Compound, Space group, Functional, Result
AuCdAs, P3m1, PBEsol, unit cell volume (3 atoms) 62.28 Å³
Ir3PtCu2Al10, Amm2, PBEsol, cell volume V 449.5 Å³; number of atoms in the cell 32; volume per atom 14.05 Å³
Ge5Se3S3, "Cm, No. 8", PBEsol, conventional cell volume (Z = 2) 451.7 Å³; volume per atom 20.53 Å³
TlAgS, "Pnma, No. 62", r2SCAN+rVV10, volume of the conventional unit cell (12 atoms) 266.4 Å³